DFT-r2SCAN run on tetragonal CuFeIn2Rh4 (P4/mmm, No. 123) finished: ⟨V_Bader⟩(Fe) = 10.8 Å³, ⟨V_Bader⟩(Rh) = 17.0 Å³, ⟨V_Bader⟩(Cu) = 11.6 Å³, ⟨V_Bader⟩(In) = 13.9 Å³
DFT-r2SCAN run on monoclinic Hf2MgNa2S6 (C2/m, No. 12) finished: ⟨V_Bader⟩(Na) = 9.3 Å³, ⟨V_Bader⟩(Mg) = 5.7 Å³, ⟨V_Bader⟩(Hf) = 12.1 Å³, ⟨V_Bader⟩(S) = 31.4 Å³